* tetragonal Ni$_{2}$B(101) on top of cubic CoSi$_{2}$(111): r2SCAN+rVV10 work of interfacial separation 3.94 J/m2, minimum atom–atom distance between film and substrate 2.02 Å, ΔΦ (Ni$_{2}$B relative to CoSi$_{2}$) -0.27 eV
* tetragonal InGaAs$_{2}$(112) [zincblende (110)] on top of tetragonal ZnGeAs$_{2}$(110), fit 2: r2SCAN+rVV10 work of separation (WoS) 1.55 J/m2, d$_{min}$ across the interface 2.41 Å, dipole-induced energy shift at the interface -0.17 eV
* trigonal HfTe$_{2}$(0001) on top of cubic NiAl(110), fit 2: r2SCAN+rVV10 work of interfacial separation 0.541 J/m2, minimum atom–atom distance between film and substrate 2.66 Å, ΔΦ (HfTe$_{2}$ relative to NiAl) 0.0507 eV
* rhombohedral B(01-12) on top of tetragonal CuInSe$_{2}$(101): r2SCAN+rVV10 work of interfacial separation 2.20 J/m2, minimum atom–atom distance between film and substrate 2.03 Å, dipole-induced potential shift at the interface 0.574 eV
* cubic YSe(100) on top of tetragonal TiSb$_{2}$(110): r2SCAN+rVV10 work of interfacial separation 1.35 J/m2, minimum atom–atom distance between film and substrate 2.97 Å, ΔΦ (YSe relative to TiSb$_{2}$) -2.27 eV
* cubic ScPtSb(110) on top of tetragonal CuGaS$_{2}$(110): r2SCAN+rVV10 work of interfacial separation 1.10 J/m2, minimum atom–atom distance between film and substrate 2.46 Å, dipole-induced potential shift at the interface -0.995 eV
* cubic InAs(110) on top of cubic Ca$_{3}$BiN(110): r2SCAN+rVV10 work of interfacial separation 0.694 J/m2, minimum atom–atom distance between film and substrate 2.83 Å, dipole-induced potential shift at the interface 2.66 eV
* P42/mnm MnF2(100) on R-3m AgScO2(01-12): r2SCAN+rVV10 work of interfacial separation 0.95 J/m2, minimum atom–atom distance between film and substrate 2.03 Å, dipole-induced potential shift at the interface 0.96 eV
* tetragonal W$_{5}$Si$_{3}$(110) on top of cubic BaF$_{2}$(110): r2SCAN+rVV10 (remark: this method failed a lab check: work of separation) work of interfacial separation 0.85 J/m2
* rhombohedral TlSbTe$_{2}$(10-14) on top of cubic CsPbCl$_{3}$(100), fit 2: r2SCAN+rVV10 work of interfacial separation 0.365 J/m2, minimum atom–atom distance between film and substrate 3.34 Å, dipole-induced potential shift at the interface 0.310 eV
* hexagonal Hf$_{3}$Al$_{3}$C$_{5}$(0001) on top of hcp Tl(10-10): r2SCAN+rVV10 work of interfacial separation 1.53 J/m2, minimum atom–atom distance between film and substrate 2.74 Å, ΔΦ (Hf$_{3}$Al$_{3}$C$_{5}$ relative to Tl) -0.543 eV
* rhombohedral LaAlO$_{3}$(11-20) on top of zinc-blende ZnTe(110): r2SCAN+rVV10 work of interfacial separation 0.669 J/m2, minimum atom–atom distance between film and substrate 1.97 Å, dipole-induced potential shift at the interface -0.807 eV
* Cmcm MgTi2O5(001) on Ima2 Ca2Al2O5(010): r2SCAN+rVV10 work of interfacial separation 2.18 J/m2, minimum atom–atom distance between film and substrate 1.79 Å, dipole-induced potential shift at the interface -0.01 eV
* 1T'-MoTe$_{2}$(001) on top of scheelite-type HfGeO$_{4}$(112): r2SCAN+rVV10 (remark: this method failed a lab check: work of separation) work of interfacial separation 0.472 J/m2
* monoclinic HfS$_{3}$(001) on top of tetragonal MgF$_{2}$(110): r2SCAN+rVV10 work of interfacial separation 0.21 J/m2, minimum atom–atom distance between film and substrate 2.91 Å, dipole-induced potential shift at the interface -0.01 eV
* tetragonal TaO$_{2}$(100) on top of hexagonal WSe$_{2}$(0001): r2SCAN+rVV10 (remark: this method failed a lab check: work of separation) work of interfacial separation 0.30 J/m2
* orthorhombic VB(001) on top of hexagonal WSe$_{2}$(0001): r2SCAN+rVV10 (remark: this method failed a lab check: work of separation) work of interfacial separation 0.98 J/m2
* cubic CdSe(110) on top of cubic Lu$_{2}$O$_{3}$(110): r2SCAN+rVV10 work of interfacial separation 0.71 J/m2, minimum atom–atom distance between film and substrate 2.21 Å, dipole-induced potential shift at the interface 1.80 eV
* β-Ta$_{2}$N(0001) on top of rhombohedral TlBiTe$_{2}$(0001): r2SCAN+rVV10 (remark: this method failed a lab check: work of separation) work of interfacial separation 2.19 J/m2
* Sc(0001)–TiAl-terminated antiperovskite-type Ti$_{3}$AlC(111) interface: r2SCAN+rVV10 work of separation (WoS) 3.42 J/m2, min(W$_{sep}$, 2γ_metal) 3.00 J/m2, Young–Dupré contact angle 0 °, interfacial spacing d 2.51 Å
* α-Ga(001) on top of cubic ZnS(110): r2SCAN+rVV10 (remark: this method failed a lab check: work of separation) work of interfacial separation 0.590 J/m2
* Ga(010) on TiSi2(010) (C49 structure): r2SCAN+rVV10 work of separation (WoS) 2.08 J/m2, min(W$_{sep}$, 2γ_metal) 2.08 J/m2, Young–Dupré contact angle 55 °, interfacial spacing d 1.78 Å
* MAX-phase Zr$_{2}$InN(0001) on top of trigonal ZrSe$_{2}$(0001): r2SCAN+rVV10 (remark: this method failed a lab check: work of separation) work of interfacial separation 2.01 J/m2
* Rh(001)–ilmenite-type MgTiO$_{3}$(10−14) interface: r2SCAN+rVV10 (remark: this method failed a lab check: a work of adhesion's change between two substrates) work of separation (WoS) 1.38 J/m2, min(W$_{sep}$, 2γ_metal) 1.38 J/m2, Young–Dupré contact angle 123 °